Rh5PtNi4 (P3m1)
functional: PBEsol+DMFT
Sommerfeld constant: 79.13 mJ/(mol K²)

BaLaCuO4 (I4mm), +2% biaxial strain in the (001) plane
functional: PBEsol+DMFT
Sommerfeld constant: 5.040 mJ/(mol K²)

MnCu<sub>4</sub>Zn (No. 12)
functional: r²SCAN
distance to the convex hull: 33 meV/atom
cohesive energy E<sub>c</sub>: 3.43 eV atom⁻¹
DOS(E<sub>F</sub>): 0.28 per eV per atom
bare Sommerfeld coefficient: 3.90 mJ/(mol K²)
calculated density: 8.43 g cm⁻³

MgGa (No. 63)
functional: r²SCAN
distance to the convex hull: 0.0 meV/atom
cohesive energy E<sub>c</sub>: 2.45 eV atom⁻¹
DOS(E<sub>F</sub>): 0.29 per eV per atom
bare Sommerfeld coefficient: 1.38 mJ/(mol K²)
calculated density: 3.95 g cm⁻³

V3RuN (Pm-3m)
functional: PBEsol+DMFT
Sommerfeld constant: 12.690 mJ/(mol K²)

ScZrPd<sub>2</sub>Zn<sub>2</sub> (No. 164)
functional: r²SCAN
distance to the convex hull: 58 meV/atom
cohesive energy E<sub>c</sub>: 4.09 eV atom⁻¹
DOS(E<sub>F</sub>): 0.61 per eV per atom
bare Sommerfeld coefficient: 8.64 mJ/(mol K²)
calculated density: 7.87 g cm⁻³

La2NiPd3Sb4 (P-4m2)
functional: r²SCAN
distance to the convex hull: 42 meV/atom
cohesive energy E<sub>c</sub>: 4.37 eV atom⁻¹
DOS(E<sub>F</sub>): 0.40 per eV per atom
bare Sommerfeld coefficient: 9.3 mJ/(mol K²)
calculated density: 8.46 g cm⁻³
formation energy per atom including spin-orbit coupling: -0.870 eV atom⁻¹

Mg4IrGa (I4/mcm)
functional: r²SCAN
distance to the convex hull: 69 meV/atom
cohesive energy E<sub>c</sub>: 3.08 eV atom⁻¹
DOS(E<sub>F</sub>): 0.38 per eV per atom
bare Sommerfeld coefficient: 5.34 mJ/(mol K²)
calculated density: 5.17 g cm⁻³
formation energy per atom including spin-orbit coupling: -0.266 eV atom⁻¹

KGa(SeO<sub>3</sub>)<sub>2</sub> (No. 62)
functional: r²SCAN
S<sub>vib</sub>(50 K): 19 J/(mol K)
S<sub>vib</sub>(100 K): 65 J/(mol K)
S<sub>vib</sub>(200 K): 152 J/(mol K)
S<sub>vib</sub>(298 K): 222 J/(mol K)
S<sub>vib</sub>(600 K): 371 J/(mol K)
S<sub>vib</sub>(1000 K): 492 J/(mol K)

Fe<sub>2</sub>IrPt<sub>2</sub> (No. 71)
functional: r²SCAN
distance to the convex hull: 56 meV/atom
cohesive energy E<sub>c</sub>: 5.78 eV atom⁻¹
DOS(E<sub>F</sub>): 0.59 per eV per atom
bare Sommerfeld coefficient: 6.95 mJ/(mol K²)
calculated density: 16.41 g cm⁻³
formation energy per atom including spin-orbit coupling: -0.207 eV atom⁻¹

Ni<sub>2</sub>Si<sub>3</sub> (No. 194)
functional: PET-OMAD-S (machine-learned potential)
frequency of the lowest Γ-point optical mode (negative values denote imaginary frequencies): 98.51 cm⁻¹
average linear thermal expansion coefficient at 300 K: 10.12 ppm/°C
Grüneisen γ(300 K): 1.757
C<sub>p</sub>(300 K): 109.00 J/(mol K)
absolute entropy at 298.15 K: 112.25 J/(mol K)

B2 ScZn (No. 221)
functional: r²SCAN
Cv (T = 50 K): 15.6 J/(mol K)
Cv (T = 100 K): 33.4 J/(mol K)
Cv (T = 200 K): 44.6 J/(mol K)
Cv (T = 298 K): 47.4 J/(mol K)
Cv (T = 600 K): 49.2 J/(mol K)
Cv (T = 1000 K): 49.6 J/(mol K)